* TlHgICl2 (space group P2_1/m): r2SCAN+rVV10 cell volume (Z = 2) 306.4 Å³